Simulation summary

| crystal | symmetry | system | theory | result |
|---|---|---|---|---|
| (100) F8GeSn2 surface | C2/m | outermost layer Sn, subsurface 3 F | r2SCAN+rVV10 | depth of empty surface states below the conduction band minimum 0.15 eV; direction-averaged surface stress (tensile positive) 0.5 N/m |
| CdI2-type HfSe2 | - | - | an optimally tuned hybrid (PBE-based) | tuned fraction of short-range exact exchange 30.5 %; Wannier spread Ω of the orbital used for tuning 2.66 Å² |
| Heusler Au2InTb | - | interchange of one Au atom and one In atom, charge: 0 | r2SCAN | ΔE for site exchange of a nearby atom pair 1.04 eV |
| Hf2RuAu6 | C2/m | - | r2SCAN | average net Bader charge per Hf atom 1.85 e; average net Bader charge per Ru atom -0.52 e; average net Bader charge per Au atom -0.53 e |
| Ag5CaF8 | I-4 | - | r2SCAN | average net Bader charge per Ag atom 0.86 e; average net Bader charge per Ca atom 1.68 e; average net Bader charge per F atom -0.74 e |
| AsSe4Ti | C2/m | - | r2SCAN+rVV10 | elastic shear modulus 18.2 GPa; modulus of elasticity in tension 46.2 GPa; Poisson coefficient 0.27; mass per unit volume 5.30 g/cc; K 24.2 GPa; universal anisotropy index A^U 4.2 |
| MgCN2 | I-42d | - | r2SCAN | electronic contribution to the dielectric constant from r2SCAN 4.60 |
| Ag2CuBrCl2 | Cmc21 | - | r2SCAN+rVV10 | cell volume per atom 22.6 Å^3/atom |